WC gives K2 Pd1 Te2 in Cmc2$_{1}$ a m$_{h}$* (harmonic average over directions) of 1.459 m_0.
GGA-PBEsol predicts that Sn1 Sr2 in Fm$\bar{3}$m has a m$_{h}$* (harmonic average over directions) of 0.445 m_0, a shear modulus (VRH average) of 16.29 GPa, a VRH Young's modulus of 40.69 GPa, a C11 of 55.09 GPa and a C12 of 12.91 GPa.
EV93 gives CH$_{4}$N$_{2}$Se in Pmc2$_{1}$ (+1.8% shear strain between [100] and [001]) a m$_{h}$* (harmonic average over directions) of 1.337 m_0.
DFT-LDA predicts that Ga2 S1 Te2 in C2/m (+3.6% shear strain between [001] and [010]) has a m$_{h}$* (harmonic average over directions) of 0.390 m_0.